Simulation summary

Formula  Space group  Method  Energy of formation [eV/atom]
Ag2AlAsSe4  I-4  r2SCAN+rVV10  -0.30
ordered Ag$_2$SnSe$_{0.5}$S$_{1.5}$Te  P1  r2SCAN meta-GGA  -0.25